| compound | symmetry | case | method | remark | result |
|---|---|---|---|---|---|
| tetragonal CaLaTeSe | P4mm | SL with (m, n) = (4, 4) | r2SCAN | - | formation energy -2.01 eV/atom |
| tetragonal In4VCl6 | P4/mnc | - | r²SCAN+U+rVV10 | - | energy above hull 13 meV/atom; density 4.06 g/cm³ |
| monoclinic KAgO2 | C2/m | - | RPA@r²SCAN | - | formation energy -0.73 eV/atom |
| triclinic potassium gadolinium molybdate | - | - | r2SCAN | - | elastic constant (C11) 104 GPa; elastic constant (C12) 34.0 GPa; elastic constant (C13) 30.4 GPa; elastic constant (C22) 96.9 GPa; elastic constant (C23) 34.3 GPa; elastic constant (C33) 75.6 GPa |
| trigonal Ga2B6N5P3 | P3m1 | - | PET-OMat-S (machine-learned potential) | - | bulk modulus 194 GPa |
| monoclinic La6GeSi2Br3 | C2/m | - | r²SCAN+rVV10 | - | permittivity at 633 nm (ε1) 6.0; permittivity at 633 nm (ε2) 6.6 |
| tetragonal BaGaAl3 | I4mm | - | r2SCAN | - | colour CIELAB (L*) 82; colour CIELAB (a*) -2; colour CIELAB (b*) -2; colour CIELAB (C*) 2 |
| orthorhombic Sc2Se2Te | Immm | - | PBEsol | - | electron effective mass 0.41 m_e |
| orthorhombic Mn5Rh | Amm2 | - | r2SCAN | - | magnetic moment 0.00 μB/atom |
| orthorhombic InS (indium monosulfide) | Pnnm | interstitial H atom | r²SCAN, against HSE06's band edges | - | defect's donor level, below the conduction-band bottom 0.50 eV; defect's deepest level, from the nearer band edge 0.50 eV; defect's acceptor level, above the valence-band top 1.70 eV; formation energy of interstitial H⁺ at the valence-band top 0.11 eV |
| a-(ZrO2)0.701(Ta2O5)0.299 | - | - | r²SCAN with HSE06's shift | a learned potential made the glass | calculated Tauc gap 4.819 eV; refractive index at 633 nm 2.175 |
| tetragonal Y2TiN2 | I4/mmm | - | r2SCAN | - | calculated band gap 0.00 eV |
| monoclinic Sr2ZnRuO6 | C2/m | - | HSE06 | - | calculated band gap 0.58 eV |
| tetragonal HfZr3Ni2 | P4mm | - | r2SCAN | - | field gradient Vzz (Hf) 9.00 ×10²¹ V/m²; field gradient's asymmetry (Hf) 0.06; quadrupole coupling size (Hf) 733 MHz; highest NQR line (Hf) 157 MHz |
| orthorhombic Mg2Co2Al | Immm | - | r2SCAN | - | elastic constant (C11) 138 GPa; elastic constant (C12) 71.5 GPa; elastic constant (C13) 46.2 GPa; elastic constant (C22) 183 GPa; elastic constant (C23) 58.8 GPa; elastic constant (C33) 110 GPa |
| Zr3Pt3Al2Ga | Amm2 | - | r2SCAN | doubtful: it relaxed to a cell whose proportions differ from the given one's by over 8% | reflectance at 589 nm 52.75 %; refractive index at 589 nm 3.578; extinction coefficient at 589 nm 3.055; refractive index at 193 nm 1.751; extinction coefficient at 193 nm 2.114 |
| trigonal Mg2Al2Te5 | P-3m1 | - | r²SCAN+rVV10 | - | mean Bader charge (Mg) 1.64 e; mean Bader charge (Al) 1.96 e; mean Bader charge (Te) -1.44 e |
| trigonal Ba3Mg2Cu2P4 | P-3m1 | p-type carriers | HSE06 + SOC | - | highest power factor over relaxation time (300 K) 6.7 ×10¹⁰ W/(m K² s); highest power factor over relaxation time (600 K) 14 ×10¹⁰ W/(m K² s); highest power factor over relaxation time (900 K) 22 ×10¹⁰ W/(m K² s) |
| rhombohedral ZnInPS | R3m | Zn vacancy, defect formation energy minimized over growth conditions | r²SCAN with HSE06 band edges | further charges may be stable | formation energy with Fermi level in mid gap 1.19 eV |
| rhombohedral AuScO2 | R-3m | - | PBEsol | - | calculated band gap 1.79 eV |
| I4/mmm SrO2(001) on Pbcn CaNb2O6(010) | - | - | r²SCAN+rVV10 | - | work of separation 0.97 J/m²; shortest distance across 2.17 Å; interface dipole -1.38 eV |
| 2H-YCuO2 | P63/mmc | at 600 K | r2SCAN | - | lattice thermal conductivity 9.4 W/(m K); isotopically pure lattice thermal conductivity 9.4 W/(m K); lattice thermal conductivity in 100 nm grains 5.6 W/(m K); lattice thermal diffusivity 3.7 mm²/s; isochoric heat capacity 2.55 MJ/(m³ K); heat capacity weighted anharmonic linewidth percent of frequency 4.1 |
| tetragonal Li2O (lithium oxide) | P42/mnm | 600 K | r2SCAN | - | lattice thermal conductivity (a) 7.6 W/(m K); lattice thermal conductivity (b) 7.6 W/(m K); lattice thermal conductivity (c) 13 W/(m K) |
| PbSnO3/BaTiO3 on BaTiO3(001) | - | - | a dielectric-dependent hybrid + SOC | this method failed a lab check: barrier for electrons | electron barrier from the first layer into the second -0.205 eV |